compound  space group  method  energy spacing of the two uppermost valence bands [eV]
Tl₂CaThTe₄  P2/m  r2SCAN+rVV10  0.76